{"formula": "tetragonal TlAuSe2", "sg": "P4/mbm", "xc": "r2SCAN+rVV10", "magnetic moment [Bohr magnetons per atom]": 0.00}
{"formula": "monoclinic Cd5HgS4Se2", "sg": "C2", "xc": "r2SCAN+D3(BJ)", "heat of formation [eV/atom]": -0.66}
{"formula": "Mo2N", "sg": "I41/amd", "case": "dilute Co solute", "xc": "r2SCAN", "remark": "it replaces Mo", "enthalpy of solution at saturation [eV]": 0.70, "volume change of the host lattice [Å³ per solute atom]": -2.5, "solute magnetic moment [Bohr magnetons]": 1.7}
{"formula": "monoclinic MgCd2SeSTe", "sg": "Cm", "xc": "PBEsol", "heat of formation [eV/atom]": -0.71}